Sr₄RhAg₂ [C2/m] by r²SCAN -> strontium 4d density of states at the Fermi energy per eV per strontium atom 0.56, rhodium 4d density of states at the Fermi energy per eV per rhodium atom 0.18, silver 4d density of states at the Fermi energy per eV per silver atom 0.025